Computed values

- Ni₂GeSi [#25]: DFT (r2SCAN) cell volume V 48.64 Å³, number of formula units Z 1